Simulation summary

At the DFT (r2SCAN) level, the (112) surface of VW2B4 in Immm shows an adsorption energy of H2O by r2SCAN of -0.83 eV, an adsorption energy of NH3 by r2SCAN of -1.30 eV and an adsorption energy of H2O less that of NH3 by r2SCAN of 0.473 eV.